Computed values

## hexagonal Ca3Ge4 [P63/m, no. 176], hole trapped by its own lattice distortion
r²SCAN results
remark: no self-trapped carrier was found
energy gain upon self-trapping: 0.00 eV

## Sn2GeSe2S [Cm]
HSE06 results
theoretical electronic band gap: 0.39 eV

## orthorhombic Cr2Te2BrI [Pmm2, no. 25], isolated sheet, 1 layer
r2SCAN+D3(BJ) results
cleavage energy: 0.30 J m-2

## cubic barium stannate (100) covered by cubic CuAu3(100)
r2SCAN+rVV10 results
shortest interfacial contact distance: 2.11 Å
interface dipole potential step ΔV: 0.70 eV

## C10H18MgN12O6 [P-1]
r2SCAN+rVV10 results
2p-projected electron count per C site in the occupied bands: 2.7
occupied C 2p band centre relative to the VBM: -5.31 eV
2p-projected electron count per O site in the occupied bands: 5.1
occupied O 2p band centre relative to the VBM: -3.54 eV
2p-projected electron count per N site in the occupied bands: 3.4
occupied N 2p band centre relative to the VBM: -3.68 eV

## monoclinic MgBaS2 [P21/c, no. 14]
r2SCAN+rVV10 results
DOS effective mass m_d* of the conduction band: 2.0 m_0
300 K effective density of conduction-band states N_C: 7.1e+19 cm⁻³
energy offset of the second conduction band from the first: 0.00 eV
effective hole mass: 0.79 m_0
hole DOS mass m_dh: 1.9 m_0
effective density of states in the valence band at 300 K: 6.8e+19 cm⁻³

## tetragonal ZnCa3ON2 [P4/mmm, no. 123], hole transport
HSE06 + spin-orbit coupling results
maximum power factor per unit relaxation time (PF/τ) at 300 K: 10 ×10¹⁰ W/(m K² s)
maximum power factor per unit relaxation time (PF/τ) at 600 K: 24 ×10¹⁰ W/(m K² s)
maximum power factor per unit relaxation time (PF/τ) at 900 K: 35 ×10¹⁰ W/(m K² s)

## orthorhombic In3CuLa2 [Pmm2, no. 25]
r²SCAN results
elastic stiffness constant C11: 63.4 GPa
elastic stiffness constant C12: 42.1 GPa
elastic stiffness constant C13: 41.4 GPa
elastic stiffness constant C22: 127 GPa
elastic stiffness constant C23: 39.9 GPa
elastic stiffness constant C33: 127 GPa

## BeCdGe2P4 [I-4], Ge on Cd's site, in the growth that favours it most
r2SCAN with HSE06 band edges results
remark: further charges may be stable
formation energy at the VBM for charge state +2: -1.14 eV
formation energy at the VBM for charge state +1: 0.06 eV
formation energy at the VBM for charge state 0: 1.47 eV

## monoclinic GeS [P21/m, no. 11]
vdW-DF3-opt2 results
DOS within ~0.4 eV of E_F: 0.100 states/eV per atom

## Bi2O3(SeO4) [P1]
r²SCAN results
dE_g/dP: -16.7 meV/GPa
theoretical ∂E_g/∂(ln V): 0.80 eV
theoretical a_V (lowest direct gap): 1.45 eV
logarithmic volume derivative of the magnetic moment: 0.10
B: 47.9 GPa

## tetragonal CdKAs [P4/nmm, no. 129], (001)-oriented surface
r²SCAN results
surface ionisation energy: 1.91 eV